Within r²SCAN, Y6IrCu5 (space group Cmmm) is found to have a Re(ε) at 633 nm of -2.7 and an ε$_2$ at 633 nm of 8.2.

Ca$_2$CuAl$_3$ (space group P6$_3$/mmc, no. 194) was studied in r²SCAN, where its theoretical band gap equals 0.00 eV.

Zr$_3$Ni (space group Cmcm, no. 63) was studied in r²SCAN, where its theoretical band gap equals 0.00 eV.

KV$_3$O$_7$ (space group C2/m, no. 12) was studied in HSE06, where its theoretical minimum direct band gap equals 2.30 eV.

Within r²SCAN, Zr5AgBi3 (space group P63/mcm) is found to have an imaginary part of the dielectric constant due to interband transitions at 0.5 eV of 67, an imaginary part of the dielectric constant due to interband transitions at 0.75 eV of 42, an imaginary part of the dielectric constant due to interband transitions at 1 eV of 35, an imaginary part of the dielectric constant due to interband transitions at 1.25 eV of 26, an imaginary part of the dielectric constant due to interband transitions at 1.5 eV of 23 and an imaginary part of the dielectric constant due to interband transitions at 2 eV of 19.

Within r2SCAN+rVV10, Ba$_2$TaAs$_3$ (space group Cmcm, no. 63) is found to have a shear modulus of 25.9 GPa, a Young's modulus of 66.8 GPa, a ν of 0.29, a mass density of 6.67 g/cm³, a bulk modulus under hydrostatic loading of 52.0 GPa and a universal anisotropy index (5G_V/G$_R$ + K$_V$/K$_R$ − 6) of 1.2.

Within r²SCAN, FeAuO (space group Cm, no. 8) is found to have a shear modulus of 17.2 GPa, a Young's modulus of 47.0 GPa, a ν of 0.37, a mass density of 10.5 g/cm³, a bulk modulus under hydrostatic loading of 55.6 GPa and a universal anisotropy index (5G_V/G$_R$ + K$_V$/K$_R$ − 6) of 1.4.

A random alloy of Ni$_{0.125}$Mg$_{0.875}$O (space group Fm-3m, no. 225) was studied in r2SCAN+U, where its formation energy per atom equals -2.82 eV per atom.